DFT results

Ba2HgO3 (R-3m, rhombohedral), bands: hse06, direction: fastest, kelvin: 600, field: 100, length: 50, deformation: 0.5 by ensemble Monte Carlo (on r2SCAN's valleys corrected by HSE06, with an input set by hand) (remark: with an input chosen by hand) -> electron drift velocity at 100 kV/cm and 600 K 0.04 10⁷ cm/s, average electron energy at 100 kV/cm and 600 K 0.092 eV, mean electron velocity over the first 50 nm of travel (E = 100 kV/cm, T = 600 K) 0.04 10⁷ cm/s, longitudinal electron mobility (∥ E, Monte Carlo, 600 K) 4 cm²/(V s)